First-principles data

## half-Heusler MnIrSb (space group No. 216)
r2SCAN results
unit-cell volume (12 atoms): 228.6 Å³

## AlB2-type zirconium boride (space group No. 191)
PW91 results
unit-cell volume (3 atoms): 30.75 Å³

## Ca4TaNbN6 (space group No. 5)
optB88-vdW results
unit-cell volume: 371.4 Å³
number of formula units Z: 2
volume per atom: 15.48 Å³

## CuBiO2 (space group No. 12)
HSE06 results
unit-cell volume (16 atoms): 282.6 Å³
volume per atom: 17.67 Å³

## RuPtPd4Bi6 (space group No. 148)
PBEsol results
unit-cell volume (hexagonal axes): 788.3 Å³
number of atoms in the cell: 36
volume per atom: 21.90 Å³

## Sc3RuC4 (space group No. 71)
PET-OMat-S (machine-learned potential) results
unit-cell volume (Z = 2): 186.3 Å³

## Mn6AlGe (space group No. 187)
PBEsol results
remark: not the ground state
unit-cell volume (Z = 1): 91.76 Å³
volume per atom: 11.47 Å³

## Ir3Ni2Si10 (space group No. 139)
PET-OMat-S (machine-learned potential) results
unit-cell volume (Z = 2): 440.6 Å³
volume per atom: 14.69 Å³

## Nb2VO3 (space group No. 123)
r2SCAN results
unit-cell volume: 141.8 Å³
number of formula units Z: 2
volume per atom: 11.82 Å³

## VCoGa5 (space group No. 123)
r2SCAN results
unit-cell volume (Z = 1): 103.0 Å³
volume per atom: 14.71 Å³

## OsIr2 (space group No. 123)
r2SCAN+rVV10 results
unit-cell volume: 168.1 Å³
number of atoms in the cell: 12

## PdIn2 (space group No. 225)
r2SCAN results
unit-cell volume: 261.7 Å³
number of formula units Z: 4